Calculated properties

## MoTe2(0001) [P63/mmc] on Ba4Ta2O9(0001) [P63/m]
r2SCAN+rVV10 with HSE06 band edges results
VBO (MoTe2 − Ba4Ta2O9): -0.138 eV
CBO (MoTe2 − Ba4Ta2O9): -4.53 eV